Compound & Space group & Case & Functional & Net moment [μB/atom] \\
\hline
hexagonal Fe6Ge6Hf & P6/mmm & -0.8% biaxial strain in the (10-10) plane & DFT (PBEsol) & 0.59 \\